First-principles data

compound	space group	theory	remark	total spin moment [μB per formula unit]
trigonal Fe2RuTe6	P-31m, No. 162	r²SCAN	-	0.00
cubic Mn6PtAl	Pm-3, No. 200	LDA	another spin order may be lower	16.11
rhombohedral Ca3TaO6	R-3, No. 148	HSE06	the magnetic order is undecided	1.0
cubic TiMo2Fe	F-43m, No. 216	r²SCAN	-	0.00